{"formula": "a-SiO2-Li2O-B2O3 (21.9 mol% Li2O and 10.6 mol% B2O3, balance SiO2)", "xc": "DFT-r2SCAN", "remark": "a learned potential made the glass", "ε(0)": 5.13}
{"formula": "amorphous Nb21Bi6Te73 oxide", "xc": "DFT-r2SCAN", "remark": "a learned potential made the glass", "ε(0)": 26.639}
{"formula": "a-ZnO-In2O3-SiO2-SnO2 (24.7 mol% SiO2, 23.6 mol% SnO2 and 12.4 mol% In2O3, balance ZnO)", "xc": "DFT-r2SCAN", "remark": "a learned potential made the glass", "ε(0)": 12.578}
{"formula": "a-Ta2O5-ZrO2-HfO2 (31.2 mol% HfO2 and 29.9 mol% Ta2O5, balance ZrO2)", "xc": "DFT-r2SCAN", "remark": "a learned potential made the glass", "ε(0)": 19.284}
{"formula": "a-ZnO-SiO2-SnO2-In2O3 (24.3 mol% SiO2, 23.3 mol% SnO2 and 5.8 mol% In2O3, balance ZnO)", "xc": "DFT-r2SCAN", "remark": "a learned potential made the glass", "ε(0)": 12.2}
{"formula": "a-Al2O3-SiO2-SrO (38.2 mol% SiO2 and 14.7 mol% SrO, balance Al2O3)", "xc": "DFT-r2SCAN", "remark": "a learned potential made the glass", "ε(0)": 7.166}
{"formula": "a-Hf0.42Si0.3Al0.28O1.49N0.24", "xc": "DFT-r2SCAN", "remark": "a learned potential made the glass", "ε(0)": 11.6}
{"formula": "a-Ta2O5-TeO2 (41.3 mol% TeO2, balance Ta2O5)", "xc": "DFT-r2SCAN", "remark": "a learned potential made the glass", "ε(0)": 19.729}
{"formula": "a-Se35Ge28Ga23Te14", "xc": "DFT-r2SCAN", "remark": "a learned potential made the glass", "ε(0)": 17.5}
{"formula": "amorphous Si85Al9B6 oxynitride with 62% N", "xc": "DFT-r2SCAN", "remark": "a learned potential made the glass", "ε(0)": 7.013}
{"formula": "amorphous In51Zn30Si19 oxide", "xc": "DFT-r2SCAN", "remark": "a learned potential made the glass", "ε(0)": 13.2}
{"formula": "a-Si0.93Mg0.07O0.25N1.12", "xc": "DFT-r2SCAN", "remark": "a learned potential made the glass", "ε(0)": 8.168}
{"formula": "a-Ge39Se31Ga30", "xc": "DFT-r2SCAN", "remark": "a learned potential made the glass", "ε(0)": 18.034}